Simulation summary

Q: What does BEEF-vdW give for BaCuSnGe2 [I4mm, No. 107]?
A: The unit cell volume (10 atoms) is 243.4 Å³.

Q: What does r2SCAN meta-GGA give for Nb2MoWPt2Al10 [Fmm2, No. 42]?
A: The cell volume is 977.3 Å³, the number of formula units Z is 4 and the volume per atom is 15.27 Å³.

Q: What does r2SCAN meta-GGA give for NaReO(PO4) [C2/c, No. 15]?
A: The cell volume V (Z = 4) is 374.4 Å³.

Task: estimate the GGA-PBEsol result for TiZr3Ga2 [Fmm2, No. 42].
Answer: unit cell volume 451.4 Å³ and number of formula units Z 4

Task: estimate the DFT-LDA result for Ga2PAs [P3m1].
Answer: conventional cell volume (12 atoms) 249.1 Å³

Q: What does DFT-LDA give for LiMg2Ag3 [P-3m1, No. 164]?
A: The cell volume V (6 atoms) is 97.16 Å³ and the volume per atom is 16.19 Å³.

Task: estimate the HSE06 hybrid DFT result for Sr2LaGaO5 [Fmmm, No. 69].
Answer: cell volume 1054 Å³ and number of formula units Z 8

Q: What does r2SCAN meta-GGA give for SrCaY4O8 [F-43m, No. 216]?
A: The unit cell volume (56 atoms) is 912.9 Å³.

Task: estimate the GGA-PBEsol result for BaPd2P2 [P4/mmm, No. 123].
Answer: cell volume V 100.3 Å³ and number of formula units Z 1

Q: What does r2SCAN meta-GGA give for RuAl6Ge2 [P-62m, No. 189]?
A: The unit cell volume (Z = 1) is 147.6 Å³ and the volume per atom is 16.40 Å³.

Task: estimate the r2SCAN+D4 result for Tb2SBr2 [R-3m, No. 166].
Answer: unit cell volume (hexagonal axes, 15 atoms) 397.5 Å³ and volume per atom 26.50 Å³

Q: What does HSE06 hybrid DFT give for La2Rh3Au [R-3m, No. 166]?
A: The conventional cell volume (hexagonal axes, Z = 3) is 347.0 Å³.